We ran DFT (PBEsol) on Mg3ZnSe4 [No. 215] and found that its mean clamped-ion dielectric constant is 5.298, its onset energy of strong light absorption (abs. coeff. 10/μm) is 3.214 eV, its reflectance at 589 nm is 21.26 %, its 589 nm refractive index is 2.711, its imaginary refractive index (589 nm) is 0.017 and its 193 nm refractive index is 2.262.
When Li2MgZnH6 [No. 146] is calculated with DFT-LDA, the mean clamped-ion dielectric constant is 5.207, the directionally averaged long-wavelength refractive index is 2.282 and the optical birefringence (extraordinary minus ordinary) is 0.043.
When Cs2KNaOI2 [Immm] (-2.4% biaxial strain in the (001) plane) is calculated with N12, the mean clamped-ion dielectric constant is 3.170 and the directionally averaged long-wavelength refractive index is 1.780.
We ran AM05 on B4As3P [No. 215] (remark: doubtful) and found that its mean clamped-ion dielectric constant is 9.739 and its directionally averaged long-wavelength refractive index is 3.121.
We ran DFT (PBEsol) on Cd8SeTe7 [No. 115] (remark: doubtful: two programs disagree under PBEsol) and found that its mean clamped-ion dielectric constant is 9.057 and its directionally averaged long-wavelength refractive index is 3.010.
We ran DFT-LDA on NaSe [Cmce] (remark: doubtful) and found that its mean clamped-ion dielectric constant is 7.341 and its directionally averaged long-wavelength refractive index is 2.709.
When AuAs3O8 [No. 12] is calculated with DFT (PBEsol) (remark: doubtful), the mean clamped-ion dielectric constant is 4.410 and the directionally averaged long-wavelength refractive index is 2.100.
We ran DFT (r2SCAN) on Ga2AlAs3 [Cmc21] and found that its mean clamped-ion dielectric constant is 9.996 and its directionally averaged long-wavelength refractive index is 3.162.